First-principles data

Within DFT (r2SCAN), Sc4AsTe3 (Cmmm) is found to have a plasma energy in r2SCAN of 2.96 eV, a resistivity at 300 K of a square wire 8 nm wide in r2SCAN of 57.7 μΩ cm, a phonon-limited resistivity at 77 K by Ziman's formula in r2SCAN of 7.23 μΩ cm, a Drude lifetime of the electrons at 300 K in r2SCAN of 12.4 fs, a rise of the phonon-limited resistivity with temperature at 300 K in r2SCAN of 0.360 % per K and a ratio of the highest to the lowest resistivity by direction in r2SCAN of 1.68.